Simulation summary

Calculations on pyrochlore Ru2Cd2O7 with DFT-r2SCAN yield a magnetic moment per atom of 0.00 μ_B/atom.